{"formula": "HfIrGe", "sg": "Pnma, No. 62", "xc": "GGA-PBE", "crystal density [g cm⁻³]": 14.65, "decomposition energy ΔEd (compound minus competing phases) [meV atom⁻¹]": -79, "cohesive energy of the solid [eV per atom]": 6.64, "DOS at EF [per eV per atom]": 0.64}
{"formula": "AlPNCl5", "sg": "P-1, No. 2", "xc": "r2SCAN+D4", "crystal density [g cm⁻³]": 1.96, "decomposition energy ΔEd (compound minus competing phases) [meV atom⁻¹]": 47, "measured": "AlPNCl5 (phase not stated): density = 1.91 g/cm³ (single crystal, triclinic, X-ray density)"}
{"formula": "SrSnS2", "sg": "Pm", "xc": "r2SCAN+rVV10, averaged at 300 K", "average hole effective mass [m_e]": 0.24}
{"formula": "NaSrPtH6", "sg": "F-43m", "xc": "GGA-PBEsol", "heat of formation [eV per atom]": -0.47}
{"formula": "hexagonal close-packed Os", "xc": "GGA-PBE", "DOS near EF (about ±0.2 eV) [states/eV per atom]": 0.619, "⟨vF⟩ [10⁵ m/s]": 7.714, "ħω_p (directional average) [eV]": 8.351, "intraband plasma energy for polarisation parallel to the basal plane [eV]": 7.852, "ħω_p,c [eV]": 9.270, "product of resistivity and electron mean free path, averaged over directions [10⁻¹⁶ Ω m²]": 5.598}
{"formula": "tetragonal LiYF4", "xc": "HSE", "calculated band gap [eV]": 10.33, "measured": "band gap = 10.0 eV (scheelite)"}
{"formula": "RbO3Cl", "sg": "R3m, No. 160", "case": "at the lattice parameters of RbO3Br", "xc": "optB88-vdW", "calculated smallest valence-to-conduction band gap at the same k-point [eV]": 5.023}
{"formula": "Ba3PtN", "sg": "Cmcm, No. 63", "xc": "r²SCAN", "magnetization M [μ_B/atom]": 0.14}
{"formula": "TiSi2-type TiGe2", "case": "(001)-oriented surface, 8.8 Å thick layer", "xc": "GGA-PBEsol", "DOS near EF (about ±0.2 eV) [states/eV per atom]": 0.943}
{"formula": "K2NaSi3B2O10Cl", "sg": "P1, No. 1", "xc": "r²SCAN", "heat of formation [eV per atom]": -2.69}
{"formula": "dolomite-type BaTi(BO3)2", "sg": "R-3, No. 148", "xc": "r2SCAN, averaged at 300 K", "average hole effective mass [m_e]": 2.43}
{"formula": "LaLiGe", "sg": "P6_3mc, No. 186", "xc": "PET-OMAD-S (machine-learned potential)", "C44 [GPa]": 34.49, "VRH Poisson's ratio": 0.250, "polycrystalline longitudinal elastic wave velocity vl [km/s]": 4.100, "speed of sound (shear waves, polycrystal) [km/s]": 2.366, "Debye temperature from elastic constants [K]": 277.4}
{"formula": "Ge3AsTe2", "sg": "R-3m, No. 166", "xc": "r2SCAN+rVV10", "calculated band gap [eV]": 0.00}
{"formula": "YInS2", "sg": "P-3m1, No. 164", "xc": "optB86b-vdW", "magnetization M [μ_B/atom]": 0.00}
{"formula": "BaCd2", "sg": "Imma, No. 74", "xc": "r²SCAN", "crystal density [g cm⁻³]": 6.30, "cohesive energy of the solid [eV per atom]": 1.77, "DOS at EF [per eV per atom]": 0.58}
{"formula": "Li2WS4", "sg": "P-42c, No. 112", "xc": "r²SCAN", "crystal density [g cm⁻³]": 2.53, "decomposition energy ΔEd (compound minus competing phases) [meV atom⁻¹]": 70, "cohesive energy of the solid [eV per atom]": 4.24}
{"formula": "LaTe2", "sg": "P2_1/c, No. 14", "xc": "r²SCAN", "magnetization M [μ_B/atom]": 0.00}
{"formula": "NbTa2C3", "sg": "P-3m1, No. 164", "xc": "GGA-PBE", "DOS near EF (about ±0.2 eV) [states/eV per atom]": 0.321}
{"formula": "B2 TiRu", "case": "under biaxial strain of +0.5% in the (001) plane", "xc": "GGA-PBE", "DOS near EF (about ±0.2 eV) [states/eV per atom]": 0.268, "⟨vF⟩ [10⁵ m/s]": 6.363, "E_strain [meV atom⁻¹]": 1.015, "mean in-plane stress (negative in compression) [GPa]": 2.236}
{"formula": "SiC", "sg": "P-6m2", "case": "-1% biaxial strain in the (0001) plane", "xc": "PBEsol on HSE06 bands+SOC", "isotropically averaged electron mobility μe at 300 K [cm² V⁻¹ s⁻¹]": 194.3, "electron mobility at 300 K averaged over directions in the strained plane [cm² V⁻¹ s⁻¹]": 255.2, "μe at 300 K (⊥ strained plane) [cm² V⁻¹ s⁻¹]": 72.56, "μh (300 K, directional average) [cm² V⁻¹ s⁻¹]": 57.51, "average μh in the strain plane at 300 K [cm² V⁻¹ s⁻¹]": 71.82, "mobility of holes along the normal to the strained plane at T = 300 K [cm² V⁻¹ s⁻¹]": 28.88, "measured": "unstrained SiC (phase not stated): hole mobility = 40 cm²/(V s) (single crystal, 300 K); unstrained SiC (α, P63mc): electron mobility = 400 cm²/(V s) (hexagonal, polytype uncertain)"}
{"formula": "Rb6HCl3", "sg": "P3m1", "xc": "r²SCAN", "width of the transparency window above the lowest plasmon [eV]": 3.09, "hyperbolic window width ΔE [eV]": 0.30, "CIELAB chroma C*ab": 46, "lightness in CIE L*a*b* colour space": 19, "a*": 42, "CIELAB b*": 18}
{"formula": "Cs6LaSc(AsO4)4", "sg": "C2/m, No. 12", "xc": "r²SCAN", "volume per atom [Å³/atom]": 18.9}
{"formula": "Hf2AsS2", "sg": "R-3m, No. 166", "xc": "rev-vdW-DF2", "crystal density [g cm⁻³]": 7.78, "DOS at EF [per eV per atom]": 0.34}
{"formula": "ordered Zr0.5Ti0.5Ir2", "sg": "F-43m, No. 216", "case": "P = 5 GPa", "xc": "GGA-PBEsol", "DOS near EF (about ±0.2 eV) [states/eV per atom]": 1.058}
{"formula": "CsTlSn2Se6", "sg": "P1, No. 1", "xc": "HSEsol", "magnetization M [μ_B/atom]": 0.00}
{"formula": "Bi2MgZrO6", "sg": "R3, No. 146", "case": "element: O, temperature: 1200, vacancies: 2", "xc": "PET-MAD corrected by r2SCAN, by classical dynamics", "Arrhenius barrier E_act for O diffusion at a vacancy fraction of 2% on O sites, by MD with a DFT-corrected force field [eV]": 0.58}
{"formula": "c-BN", "case": "(001) in-plane biaxial strain of -4.5%, no out-of-plane cell relaxation", "xc": "SevenNet-0+D3(BJ) (machine-learned potential)", "lowest optical phonon frequency at Γ (imaginary shown as negative) [cm⁻¹]": 892.1}
{"formula": "NaICl4", "sg": "I4/mcm", "xc": "r²SCAN", "crystal density [g cm⁻³]": 2.89, "decomposition energy ΔEd (compound minus competing phases) [meV atom⁻¹]": -2, "cohesive energy of the solid [eV per atom]": 2.15}
{"formula": "Cd2P2Se6", "sg": "R-3", "xc": "r2SCAN, of the electrons alone, at long wavelengths", "refractive index anisotropy (Δn)": 0.501, "refractive index": 2.660}
{"formula": "YCuO2", "sg": "R-3m", "case": "on the lattice of ScCuO2", "xc": "GGA-PBEsol", "average nearest-neighbor distance ⟨dNN⟩ [angstrom]": 1.844, "⟨dNN⟩ (Y site, 6-fold coordination) [angstrom]": 2.142}
{"formula": "Be2PdS3", "sg": "P-4m2, No. 115", "xc": "HSE", "calculated smallest direct band-gap energy Eg,dir [eV]": 1.47, "crystal density [g cm⁻³]": 3.87, "decomposition energy ΔEd (compound minus competing phases) [meV atom⁻¹]": 4}
{"formula": "sphalerite ZnTe", "xc": "r2SCAN+rVV10", "hole effective mass in the heaviest direction [m_e]": 0.49, "vertical energy spacing from the valence band edge to the next band below [eV]": 0.00, "smallest vertical gap to the next band up among states near the conduction band edge [eV]": 2.78, "minimum energy spacing between the highest and second-highest valence bands near the band edge [eV]": 0.00, "energy of the lowest opposite-spin conduction state above the conduction band minimum [eV]": 0.00, "absolute VBM offset between spin channels [eV]": 0.00, "measured": "hole mass = 0.65 m_e (zincblende, 300 K)"}